beta-silicon nitride, Ge atom occupying a Si lattice site neighboring a Ge atom occupying a Si lattice site by HSE06 (remark: shallow levels aren't counted) => highest charge state in which the defect is stable 0 e
rock-salt magnesia, Ti atom occupying a Mg lattice site by HSE06 (remark: shallow levels aren't counted) => highest charge state in which the defect is stable 2 e, minimum stable charge 0 e
wurtzite zinc(II) oxide, Sn atom occupying a Zn lattice site neighboring a F atom occupying an O lattice site by HSE06 (remark: shallow levels aren't counted) => highest charge state in which the defect is stable 3 e, minimum stable charge 1 e
baddeleyite-type hafnia, Sr atom occupying a Hf lattice site neighboring an In atom occupying a Hf lattice site by HSE06 (remark: the host may rearrange around In_Hf–Sr_Hf(+2); shallow levels aren't counted) => highest charge state in which the defect is stable 2 e
hexagonal germania, P atom occupying a Ge lattice site neighboring a Hf atom occupying a Ge lattice site by HSE06 (remark: shallow levels aren't counted) => highest charge state in which the defect is stable 1 e